Calculated properties

* Ca2AuP (R-3m): r2SCAN+rVV10 d_NN(Ca–P) 2.84 Å, d_NN(Ca–Au) 3.12 Å
* LaCoGeSi2 (I4mm): DFT (r2SCAN) d_NN(Co–Si) 2.28 Å, d_NN(Co–Ge) 2.35 Å, d_NN(La–Ge) 3.06 Å
* Pd2Pt6B (Fm-3m): DFT (r2SCAN) d_NN(Pt–B) 2.08 Å, d_NN(Pd–Pt) 2.85 Å
* CsTlV2O6 (C2/c): DFT (r2SCAN) d_NN(V–O) 1.63 Å, d_NN(Tl–O) 2.74 Å, d_NN(Cs–O) 3.11 Å